DFT results

Calculations on marcasite-type RuP2 in Pnnm with r2SCAN with spin–orbit coupling (remark: The undoped crystal's own electrons and holes change the coefficient by 10 μV/K or more up to 10¹⁸ per cm³ at 600 K and up to 10¹⁹ at 900 K, and the second set's often at heavier doping and lower temperature too. Those values hang on the gap, and on giving electrons and holes the same relaxation time. r2SCAN usually makes a gap too narrow. HSE06 gives these bands a gap of 1.05 eV) yield a conductivity-to-relaxation-time ratio (undoped, a direction, 300 K) of 2.4e-05 ×10¹⁸ per Ω m s, a conductivity-to-relaxation-time ratio (undoped, a direction, 600 K) of 0.030 ×10¹⁸ per Ω m s, a conductivity-to-relaxation-time ratio (undoped, a direction, 900 K) of 0.42 ×10¹⁸ per Ω m s, an intrinsic σ/τ along b at 300 K of 1.9e-05 ×10¹⁸ per Ω m s, an intrinsic σ/τ along b at 600 K of 0.025 ×10¹⁸ per Ω m s and an intrinsic σ/τ along b at 900 K of 0.35 ×10¹⁸ per Ω m s.
With r2SCAN with spin–orbit coupling, we obtain for Ba2ZnBiP in P21/m (remark: The undoped crystal's own electrons and holes change the coefficient by 10 μV/K or more up to 10¹⁸ per cm³ at 600 K and up to 10¹⁹ at 900 K, and the second set's often at heavier doping and lower temperature too. Those values hang on the gap, and on giving electrons and holes the same relaxation time. r2SCAN usually makes a gap too narrow. HSE06 gives these bands a gap of 0.64 eV) an electrical conductivity per relaxation time σ/τ of the undoped material in its most conductive direction at 300 K of 0.0016 ×10¹⁸ per Ω m s, an electrical conductivity per relaxation time σ/τ of the undoped material in its most conductive direction at 600 K of 0.29 ×10¹⁸ per Ω m s, an electrical conductivity per relaxation time σ/τ of the undoped material in its most conductive direction at 900 K of 2.0 ×10¹⁸ per Ω m s, an undoped electrical conductivity normalised by relaxation time τ (second principal axis, 300 K) of 0.00042 ×10¹⁸ per Ω m s, an undoped electrical conductivity normalised by relaxation time τ (second principal axis, 600 K) of 0.069 ×10¹⁸ per Ω m s and an undoped electrical conductivity normalised by relaxation time τ (second principal axis, 900 K) of 0.45 ×10¹⁸ per Ω m s.
Calculations on Ge2TeSe in Pm with HSE06 with spin–orbit coupling yield an undoped electrical conductivity over relaxation time at 300 K of 0.082 ×10¹⁸ per Ω m s, an undoped electrical conductivity over relaxation time at 600 K of 0.76 ×10¹⁸ per Ω m s and an undoped electrical conductivity over relaxation time at 900 K of 2.4 ×10¹⁸ per Ω m s.
Calculations on hexagonal BaCuAs in P-6m2 with HSE06 with spin–orbit coupling yield an undoped electrical conductivity over relaxation time at 600 K of 0.077 ×10¹⁸ per Ω m s and an undoped electrical conductivity over relaxation time at 900 K of 0.79 ×10¹⁸ per Ω m s.
Calculations on γ′-gallium(II) selenide with HSE06 with spin–orbit coupling yield a conductivity-to-relaxation-time ratio (undoped, a direction, 900 K) of 0.00011 ×10¹⁸ per Ω m s and an intrinsic σ/τ along c at 900 K of 0.00018 ×10¹⁸ per Ω m s.
With r2SCAN with spin–orbit coupling, we obtain for CrB-type VB in Cmcm (remark: The undoped crystal's own electrons and holes change the coefficient by 10 μV/K or more up to 10²¹ per cm³ at 300 K, up to 10²¹ at 600 K and up to 10²¹ at 900 K, and the second set's often at heavier doping and lower temperature too. Those values, of which some even have their sign reversed, hang on the overlap, and on giving electrons and holes the same relaxation time. r2SCAN can close a real gap. HSE06 gives these bands no gap) an undoped electrical conductivity over relaxation time at 300 K of 340 ×10¹⁸ per Ω m s, an undoped electrical conductivity over relaxation time at 600 K of 330 ×10¹⁸ per Ω m s and an undoped electrical conductivity over relaxation time at 900 K of 330 ×10¹⁸ per Ω m s.
Calculations on monoclinic Y4Te2SeS4 in C2/m with r2SCAN with spin–orbit coupling yield an electrical conductivity per relaxation time σ/τ of the undoped material in its most conductive direction at 900 K of 0.0021 ×10¹⁸ per Ω m s, an undoped electrical conductivity normalised by relaxation time τ (second principal axis, 900 K) of 0.00023 ×10¹⁸ per Ω m s and an undoped electrical conductivity over relaxation time along the third principal axis at 900 K of 0.00013 ×10¹⁸ per Ω m s.
Calculations on orthorhombic LiSr2Ge3 in Fmmm with HSE06 with spin–orbit coupling yield an undoped electrical conductivity over relaxation time at 300 K of 47 ×10¹⁸ per Ω m s, an undoped electrical conductivity over relaxation time at 600 K of 48 ×10¹⁸ per Ω m s and an undoped electrical conductivity over relaxation time at 900 K of 50 ×10¹⁸ per Ω m s.
Calculations on tetragonal CaPdBN in P4/nmm with r2SCAN with spin–orbit coupling (remark: The undoped crystal's own electrons and holes change the coefficient by 10 μV/K or more up to 10²⁰ per cm³ at 300 K, up to 10²¹ at 600 K and up to 10²¹ at 900 K, and the second set's often at heavier doping and lower temperature too. Those values, of which some even have their sign reversed, hang on the overlap, and on giving electrons and holes the same relaxation time. r2SCAN can close a real gap. HSE06 gives these bands no gap) yield an undoped electrical conductivity over relaxation time at 300 K of 60 ×10¹⁸ per Ω m s, an undoped electrical conductivity over relaxation time at 600 K of 74 ×10¹⁸ per Ω m s and an undoped electrical conductivity over relaxation time at 900 K of 92 ×10¹⁸ per Ω m s.
With r2SCAN with spin–orbit coupling, we obtain for rhombohedral Rb5InPb8 in R-3m (remark: The undoped crystal's own electrons and holes change the coefficient by 10 μV/K or more up to 10¹⁹ per cm³ at 600 K and up to 10²⁰ at 900 K, and the second set's often at heavier doping and lower temperature too. Those values hang on the gap, and on giving electrons and holes the same relaxation time. r2SCAN usually makes a gap too narrow. HSE06 gives these bands a gap of 0.50 eV) a conductivity-to-relaxation-time ratio (undoped, a direction, 300 K) of 0.0040 ×10¹⁸ per Ω m s, a conductivity-to-relaxation-time ratio (undoped, a direction, 600 K) of 0.49 ×10¹⁸ per Ω m s, a conductivity-to-relaxation-time ratio (undoped, a direction, 900 K) of 2.9 ×10¹⁸ per Ω m s, an intrinsic σ/τ along c at 300 K of 0.00013 ×10¹⁸ per Ω m s, an intrinsic σ/τ along c at 600 K of 0.012 ×10¹⁸ per Ω m s and an intrinsic σ/τ along c at 900 K of 0.082 ×10¹⁸ per Ω m s.
With HSE06 with spin–orbit coupling, we obtain for Ga4SnSb2Te in I-42m a conductivity-to-relaxation-time ratio (undoped, a direction, 600 K) of 0.0056 ×10¹⁸ per Ω m s, a conductivity-to-relaxation-time ratio (undoped, a direction, 900 K) of 0.094 ×10¹⁸ per Ω m s, an intrinsic σ/τ along c at 600 K of 0.0057 ×10¹⁸ per Ω m s and an intrinsic σ/τ along c at 900 K of 0.093 ×10¹⁸ per Ω m s.
Calculations on monoclinic YCuSnS3 in P2_1/m with r2SCAN with spin–orbit coupling yield an undoped electrical conductivity over relaxation time at 900 K of 0.00074 ×10¹⁸ per Ω m s.
With r2SCAN with spin–orbit coupling, we obtain for orthorhombic Ba2TiSe3S in Immm (remark: The undoped crystal's own electrons and holes change the coefficient by 10 μV/K or more up to 10²⁰ per cm³ at 300 K, up to 10²⁰ at 600 K and up to 10²¹ at 900 K, and the second set's often at heavier doping and lower temperature too. Those values, of which some even have their sign reversed, hang on the gap, and on giving electrons and holes the same relaxation time. r2SCAN usually makes a gap too narrow. HSE06 gives these bands a gap of 0.36 eV) an intrinsic σ/τ along c at 300 K of 0.36 ×10¹⁸ per Ω m s, an intrinsic σ/τ along c at 600 K of 1.1 ×10¹⁸ per Ω m s and an intrinsic σ/τ along c at 900 K of 1.8 ×10¹⁸ per Ω m s.
Calculations on beta′-Mg9Si5 with HSE06 with spin–orbit coupling yield an undoped electrical conductivity over relaxation time at 300 K of 0.070 ×10¹⁸ per Ω m s, an undoped electrical conductivity over relaxation time at 600 K of 1.1 ×10¹⁸ per Ω m s and an undoped electrical conductivity over relaxation time at 900 K of 3.9 ×10¹⁸ per Ω m s.
Calculations on rhombohedral Nb2Ru3Sn2 in R3m with r2SCAN with spin–orbit coupling (remark: The undoped crystal's own electrons and holes change the coefficient by 10 μV/K or more up to 10¹⁸ per cm³ at 300 K, up to 10¹⁹ at 600 K and up to 10²⁰ at 900 K, and the second set's often at heavier doping and lower temperature too. Those values, of which some even have their sign reversed, hang on the gap, and on giving electrons and holes the same relaxation time. HSE06 gives these bands a gap of 0.69 eV) yield a conductivity-to-relaxation-time ratio (undoped, a direction, 300 K) of 0.015 ×10¹⁸ per Ω m s, a conductivity-to-relaxation-time ratio (undoped, a direction, 600 K) of 0.62 ×10¹⁸ per Ω m s, a conductivity-to-relaxation-time ratio (undoped, a direction, 900 K) of 2.6 ×10¹⁸ per Ω m s, an intrinsic σ/τ along c at 300 K of 0.022 ×10¹⁸ per Ω m s, an intrinsic σ/τ along c at 600 K of 0.74 ×10¹⁸ per Ω m s and an intrinsic σ/τ along c at 900 K of 3.0 ×10¹⁸ per Ω m s.
With HSE06 with spin–orbit coupling, we obtain for orthorhombic SrCuScSe2S in Cmcm a conductivity-to-relaxation-time ratio (undoped, a direction, 900 K) of 0.00042 ×10¹⁸ per Ω m s, an intrinsic σ/τ along b at 900 K of 0.00019 ×10¹⁸ per Ω m s and an intrinsic σ/τ along c at 900 K of 0.00015 ×10¹⁸ per Ω m s.
Calculations on Ag2InBSe4 in I-4 with HSE06 with spin–orbit coupling yield a conductivity-to-relaxation-time ratio (undoped, a direction, 900 K) of 0.00083 ×10¹⁸ per Ω m s and an intrinsic σ/τ along c at 900 K of 0.00078 ×10¹⁸ per Ω m s.
Calculations on cubic La3Au3Sb4 in I-43d with r2SCAN with spin–orbit coupling (remark: The undoped crystal's own electrons and holes change the coefficient by 10 μV/K or more up to 10¹⁸ per cm³ at 600 K and up to 10¹⁹ at 900 K, and the second set's often at heavier doping and lower temperature too. Those values, of which some even have their sign reversed, hang on the gap, and on giving electrons and holes the same relaxation time. r2SCAN usually makes a gap too narrow. HSE06 gives these bands a gap of 0.77 eV) yield an undoped electrical conductivity over relaxation time at 600 K of 0.021 ×10¹⁸ per Ω m s and an undoped electrical conductivity over relaxation time at 900 K of 0.30 ×10¹⁸ per Ω m s.
Calculations on orthorhombic BaYCuSeS2 in Cmcm with HSE06 with spin–orbit coupling yield a conductivity-to-relaxation-time ratio (undoped, a direction, 900 K) of 4.4e-05 ×10¹⁸ per Ω m s, an intrinsic σ/τ along b at 900 K of 1.4e-05 ×10¹⁸ per Ω m s and an intrinsic σ/τ along c at 900 K of 2.2e-05 ×10¹⁸ per Ω m s.
Calculations on hexagonal Zr2N2S in P6_3/mmc with HSE06 with spin–orbit coupling yield a conductivity-to-relaxation-time ratio (undoped, a direction, 900 K) of 0.00078 ×10¹⁸ per Ω m s and an intrinsic σ/τ along c at 900 K of 0.00057 ×10¹⁸ per Ω m s.
With HSE06 with spin–orbit coupling, we obtain for tetragonal KCdSb in P4/nmm a conductivity-to-relaxation-time ratio (undoped, a direction, 300 K) of 0.24 ×10¹⁸ per Ω m s, a conductivity-to-relaxation-time ratio (undoped, a direction, 600 K) of 2.3 ×10¹⁸ per Ω m s and a conductivity-to-relaxation-time ratio (undoped, a direction, 900 K) of 5.9 ×10¹⁸ per Ω m s.
With r2SCAN with spin–orbit coupling, we obtain for tetragonal Cu2HgSiSe4 in I-42m (remark: The undoped crystal's own electrons and holes change the coefficient by 10 μV/K or more up to 10¹⁸ per cm³ at 300 K, up to 10¹⁹ at 600 K and up to 10²⁰ at 900 K, and the second set's often at heavier doping and lower temperature too. Those values, of which some even have their sign reversed, hang on the gap, and on giving electrons and holes the same relaxation time. r2SCAN usually makes a gap too narrow. HSE06 gives these bands a gap of 0.88 eV) an undoped electrical conductivity over relaxation time at 300 K of 0.029 ×10¹⁸ per Ω m s, an undoped electrical conductivity over relaxation time at 600 K of 0.51 ×10¹⁸ per Ω m s and an undoped electrical conductivity over relaxation time at 900 K of 1.7 ×10¹⁸ per Ω m s.
Calculations on orthorhombic BaCaMgAs2 in Cmc2_1 with r2SCAN with spin–orbit coupling (remark: The undoped crystal's own electrons and holes change the coefficient by 10 μV/K or more up to 10¹⁸ per cm³ at 900 K, and the second set's often at heavier doping and lower temperature too. Those values hang on the gap, and on giving electrons and holes the same relaxation time. r2SCAN usually makes a gap too narrow. HSE06 gives these bands a gap of 1.19 eV) yield a conductivity-to-relaxation-time ratio (undoped, a direction, 600 K) of 0.00046 ×10¹⁸ per Ω m s, a conductivity-to-relaxation-time ratio (undoped, a direction, 900 K) of 0.020 ×10¹⁸ per Ω m s, an intrinsic σ/τ along b at 600 K of 0.00012 ×10¹⁸ per Ω m s, an intrinsic σ/τ along b at 900 K of 0.0045 ×10¹⁸ per Ω m s, an intrinsic σ/τ along c at 600 K of 0.00037 ×10¹⁸ per Ω m s and an intrinsic σ/τ along c at 900 K of 0.015 ×10¹⁸ per Ω m s.
Calculations on Bi2In2Se5 in P-3m1 with r2SCAN with spin–orbit coupling (remark: The undoped crystal's own electrons and holes change the coefficient by 10 μV/K or more up to 10²⁰ per cm³ at 300 K, up to 10²¹ at 600 K and up to 10²¹ at 900 K, and the second set's often at heavier doping and lower temperature too. Those values, of which some even have their sign reversed, hang on the overlap, and on giving electrons and holes the same relaxation time. r2SCAN can close a real gap. HSE06 gives these bands no gap) yield a conductivity-to-relaxation-time ratio (undoped, a direction, 300 K) of 64 ×10¹⁸ per Ω m s, a conductivity-to-relaxation-time ratio (undoped, a direction, 600 K) of 69 ×10¹⁸ per Ω m s, a conductivity-to-relaxation-time ratio (undoped, a direction, 900 K) of 76 ×10¹⁸ per Ω m s, an intrinsic σ/τ along c at 300 K of 20 ×10¹⁸ per Ω m s, an intrinsic σ/τ along c at 600 K of 28 ×10¹⁸ per Ω m s and an intrinsic σ/τ along c at 900 K of 36 ×10¹⁸ per Ω m s.